DFT results

ensemble Monte Carlo (on r²SCAN's valleys corrected by HSE06, with an input set by hand) predicts that pyrochlore lutetium titanate (No. 227) (bands: hse06, direction: fastest, kelvin: 300, field: 300, length: 50, mass: 1.75) (remark: with an input chosen by hand, with imaginary phonons left out) has a Monte Carlo electron mobility along the field of 11 cm² V⁻¹ s⁻¹. ensemble Monte Carlo (on r²SCAN's valleys corrected by HSE06) gives As2 Be5 Se4 Si1 (No. 115) (bands: hse06, direction: fastest, kelvin: 300, field: 100, length: 50) a Monte Carlo electron mobility along the field of 710 cm² V⁻¹ s⁻¹.